First-principles data

Q: What does r²SCAN give for trigonal Ga2Au2AgY (P-3m1)?
A: The volume of the unit cell is 114.4 Å³, the number of atoms in the cell is 6 and the volume per atom is 19.07 Å³.

Task: estimate the r²SCAN result for cubic LuB6 (lutetium hexaboride) (Pm-3m).
Answer: volume of the unit cell 67.34 Å³ and number of formula units Z 1

Task: estimate the r²SCAN result for rhombohedral Zr8H9 (R32).
Answer: volume of the unit cell (hexagonal axes, 51 atoms) 615.6 Å³

Q: What does r²SCAN give for rhombohedral NbLi2SbO6 (R3)?
A: The volume of the unit cell (hexagonal axes) is 337.2 Å³ and the number of atoms in the cell is 30.

Q: What does r²SCAN+D3(BJ) give for orthorhombic AlMg2Si2 (Immm)?
A: The volume of the unit cell (10 atoms) is 175.7 Å³.

Q: What does GGA-PBEsol give for orthorhombic Al2GaAsSb2 (Imm2)?
A: The volume of the unit cell (12 atoms) is 323.2 Å³ and the volume per atom is 26.93 Å³.

Q: What does SevenNet-l3i5 (machine-learned potential) give for orthorhombic Al2InScN4 (Cmmm)?
A: The volume of the unit cell is 169.4 Å³, the number of atoms in the cell is 16 and the volume per atom is 10.59 Å³.

Q: What does r²SCAN give for rhombohedral Na5Sb2 (R-3m)?
A: The volume of the unit cell (hexagonal axes, 21 atoms) is 611.5 Å³.